With SevenNet-0 (machine-learned potential), we obtain for monoclinic NaBiO2 (P2_1/m) a conventional cell volume of 141.2 Å³, a number of formula units Z of 2 and a volume per atom of 17.65 Å³. With r2SCAN, we obtain for KSH (P21/m) a unit cell volume of 138.8 Å³ and a number of atoms in the cell of 6.